| formula | symmetry | method | conventional cell volume (6 atoms) [Å³] |
|---|---|---|---|
| tetragonal NpSe2 | P4/nmm | MACE-MPA-0 (machine-learned potential) | 139.0 |